Within SevenNet-0 (machine-learned potential), hexagonal TiPtAl (P63/mmc, No. 194) is found to have a lowest optical phonon at the zone centre (negative if imaginary) of 40.91 cm⁻¹. Within HSE03, tetragonal Ag5Al2 (I4/mmm, No. 139) (P = 5 GPa) is found to have a computed band gap of 0.00 eV.